orthorhombic GaCmO₃ (Pnma, no. 62) by DFT-r2SCAN => average Bader charge of Ga 1.99 e, average QTAIM charge on Cm 2.13 e, average Bader charge of O -1.37 e
SrCuZrS3 (Cmcm) by DFT-r2SCAN => average Bader charge of Sr 1.52 e, average Bader charge of Cu 0.41 e, average Bader charge of Zr 1.91 e, average Bader charge of S -1.28 e
orthorhombic NiC₂N₄H₂ (Pnnm, no. 58) by DFT-r2SCAN => average Bader charge of Ni 1.27 e, average Bader charge of C 1.72 e, average Bader charge of N -1.40 e, average Bader charge of H 0.44 e
monoclinic AgPb(SeO₃)₂ (C2/c, no. 15) by DFT-r2SCAN => average Bader charge of Ag 1.03 e, average Bader charge of Pb 1.55 e, average Bader charge of Se 2.02 e, average Bader charge of O -1.10 e
hexagonal Sc₃Zr₃FeSb₂ (scandium zirconium iron antimonide) (P-62m, no. 189) by DFT-r2SCAN => average Bader charge of Sc 1.40 e, average Bader charge of Zr 0.77 e, average Bader charge of Fe -2.54 e, average Bader charge of Sb -1.99 e
hexagonal intermetallic Hf₃Co₂RhGa₃ (P-62m, no. 189) by DFT-r2SCAN => average Bader charge of Hf 1.55 e, average Bader charge of Co -1.28 e, average Bader charge of Rh -1.23 e, average Bader charge of Ga -0.29 e
tetragonal intermetallic PtAgIn₄ (P4/mmm, no. 123) by DFT-r2SCAN => average Bader charge of Pt -1.31 e, average Bader charge of Ag -0.65 e, average Bader charge of In 0.49 e
rhombohedral intermetallic LaCuAu₄In₂ (R-3m, no. 166) by DFT-r2SCAN => average Bader charge of La 1.70 e, average Bader charge of Cu 0.31 e, average Bader charge of Au -0.83 e, average Bader charge of In 0.65 e
monoclinic Pd₈GeSb₂ (C2/m, no. 12) by DFT-r2SCAN => average Bader charge of Pd -0.22 e, average Bader charge of Ge 0.50 e, average Bader charge of Sb 0.61 e
tetragonal Cu₂MgO₄ (copper magnesium oxide) (I4₁/amd, no. 141) by DFT-r2SCAN => average Bader charge of Cu 1.33 e, average Bader charge of Mg 1.76 e, average Bader charge of O -1.11 e
PdPtAuIn (F-43m) by DFT-r2SCAN => average Bader charge of Pd -0.17 e, average Bader charge of Pt -0.56 e, average Bader charge of Au -0.21 e, average Bader charge of In 0.94 e
trigonal RbYHgBr₆ (rubidium yttrium mercury bromide) (P-31c, no. 163) by r2SCAN+rVV10 => average Bader charge of Rb 0.86 e, average Bader charge of Y 2.10 e, average Bader charge of Hg 0.80 e, average Bader charge of Br -0.63 e